Calculated properties

Ca2ZnO2Br2 in I4/mmm
functional: r²SCAN+rVV10 shifted to the HSE06 gap
ordinary refractive index at 589 nm: 1.93
n_c(589 nm): 1.95

francium yttrium copper sulfide (FrY2CuS4) in Cmcm
functional: r²SCAN shifted to the HSE06 gap
refractive index n_a at 589 nm: 2.55
real part of the refractive index for E ∥ b at 589 nm: 2.45
n_c(589 nm): 2.60